Calculated properties

[r2SCAN+rVV10] CuMg2InSe4 in Cm: E_form = -0.96 eV atom⁻¹
[r2SCAN+rVV10] Mg₃Mn₂HgSe₆ in P3m1 (remark: not the ground state): directionally averaged hole effective mass (harmonic mean) = 0.432 m0, largest on-site spin moment = 4.502 Bohr magnetons
[r2SCAN meta-GGA] Y₂CuAuO₄ in P-6m2, calculated at 300 K: lattice thermal conductivity = 11 W/m-K, κL (isotopically pure) = 11 W/m-K, phonon thermal conductivity κph in grains of size 100 nm = 6.1 W/m-K, thermal diffusivity α (lattice only) = 5.1 mm²/s, heat capacity at constant volume (Cv) = 2.14 MJ/(m³ K), anharmonic phonon linewidth as a percentage of phonon frequency (weighted by heat capacity) = 1.9
[r2SCAN with HSE06 band edges] MgZnSeS in R3m, S on Se's site, in the growth that favours it most: formation energy (EF = Eg/2) = 0.12 eV